Calculated properties

At the DFT-PBEsol level, D019 Ti₃Ga (space group P6₃/mmc) shows a ΔH_f of -0.36 eV per atom. According to DFT-PBEsol, TiSiC₂ (space group P-4m2) has a ΔH_f of -0.04 eV per atom. At the DFT (LDA) level, Zr10Au3Al3 (space group Fmm2) shows a ΔH_f of -0.45 eV per atom. At the DFT-r2SCAN level, CsCu₂I₃ (space group Cmcm) shows a ΔH_f of -0.74 eV per atom. At the MACE-MPA-0 (machine-learned potential) level, Mo₂CSi (space group Pmm2) (remark: doubtful: it relaxed to a cell whose proportions differ from the given one's by over 8%) shows a ΔH_f of 0.02 eV per atom. At the SevenNet-0 (machine-learned potential) level, LaRu₂Si₂ (space group I4/mmm) shows a ΔH_f of -0.90 eV per atom. At the r2SCAN+U level, NiCoF₅ (space group Cc) shows a ΔH_f of -2.15 eV per atom. According to DFT-PBEsol, LaRh2Ge2 (space group I4/mmm) has a ΔH_f of -0.93 eV per atom. At the DFT-r2SCAN level, Sc₂OsIr (space group P4/mmm) shows a ΔH_f of -0.77 eV per atom. At the r2SCAN+rVV10 level, ordered Li₂Hg₀.₂₅Cd₀.₇₅Cl₄ (space group P2/m) shows a ΔH_f of -1.75 eV per atom. According to DFT-r2SCAN, Li2CuCr2O8 (space group P-1) has a ΔH_f of -1.81 eV per atom. According to DFT-r2SCAN, double perovskite NaCa₂IO₆ has a ΔH_f of -2.02 eV per atom.